{"formula": "RbSnH", "sg": "Ama2, No. 40", "case": "at the lattice parameters of KSnH", "xc": "HSE06 hybrid DFT", "lowest optical-branch frequency at the BZ center (negative for an imaginary mode) [cm^-1]": 39.96}
{"formula": "C7H5BrN2", "sg": "P2_1/c, No. 14", "xc": "r²SCAN+rVV10", "single-crystal elastic constant C11 [GPa]": 29.7, "single-crystal elastic constant C12 [GPa]": 3.6, "single-crystal elastic constant C13 [GPa]": 6.6, "single-crystal elastic constant C22 [GPa]": 15.7, "single-crystal elastic constant C23 [GPa]": 11.7, "single-crystal elastic constant C33 [GPa]": 13.4}
{"formula": "ScZrAu4", "sg": "P4/mmm, No. 123", "xc": "r2SCAN meta-GGA", "mean Bader effective charge Q_B of Sc [e]": 1.71, "mean Bader effective charge Q_B of Zr [e]": 1.84, "mean Bader effective charge Q_B of Au [e]": -0.89}
{"formula": "Sr2CaSb2", "sg": "Ibam, No. 72", "case": "(121) facet", "xc": "r²SCAN+rVV10", "E_surf [J/m²]": 0.64}
{"formula": "Ba3InTc2O9", "sg": "P6_3/mmc, No. 194", "xc": "r2SCAN meta-GGA", "plasma frequency [eV]": 0.53, "rms Fermi velocity ⟨v_F²⟩^(1/2) [×10⁵ m/s]": 0.65, "ρ·λ [×10⁻¹⁶ Ω m²]": 131, "lowest Drude plasma frequency [eV]": 0.14, "plasma frequency along the direction where it is highest [eV]": 0.64, "ρ_0λ along the best axis [×10⁻¹⁶ Ω m²]": 91.9}
{"formula": "I solute in Cu at 900 K", "xc": "r2SCAN meta-GGA", "GB segregation free energy [eV]": -1.21, "strongest segregation energy [eV]": -1.49, "lattice volume expansion per solute atom [Å³]": 16.4}
{"formula": "RbZnGaBr6", "sg": "P312, No. 149", "xc": "r2SCAN meta-GGA", "volume [Å³/atom]": 33.4}
{"formula": "CaYCuS3", "sg": "Cmcm, No. 63", "xc": "r²SCAN with spin–orbit coupling", "spin splitting ΔE_VB [meV]": 0.00, "spin-splitting parameter α of the valence band [eV Å]": 0.00, "conduction-electron spin splitting [meV]": 0.00, "k-linear conduction-band spin-splitting coefficient [eV Å]": 0.00}